Within SCAN, hexagonal Fe3 In1 Sn2 (#191) (remark: not the ground state) is found to have a conventional cell volume of 106.8 Å³ and a number of formula units Z of 1.
orthorhombic C4 Nb1 Ti3 (#65) was studied in HSE06 hybrid DFT, where its conventional cell volume equals 164.0 Å³ and its number of atoms in the cell equals 16.
rhombohedral Al2 Ga4 In1 N7 (#160) was studied in GGA-PBEsol, where its conventional cell volume (hexagonal axes) equals 489.8 Å³ and its number of atoms in the cell equals 42.
Within r2SCAN meta-GGA, cubic Ge1 K2 O6 W1 (#225) is found to have a conventional cell volume (Z = 4) of 454.4 Å³.
trigonal I1 P1 Te1 (#156) was studied in PET-OMat-S+D3(BJ) (machine-learned potential), where its conventional cell volume (3 atoms) equals 88.20 Å³.
Within r2SCAN+rVV10, MnSb4 (P21/c) is found to have a conventional cell volume of 284.4 Å³ and a number of formula units Z of 2.
Within r2SCAN meta-GGA, Hf6AlGa (P-6m2) is found to have a conventional cell volume of 160.2 Å³ and a number of formula units Z of 1.
Au3Cu (Pmmn) was studied in r2SCAN meta-GGA, where its conventional cell volume (8 atoms) equals 129.4 Å³.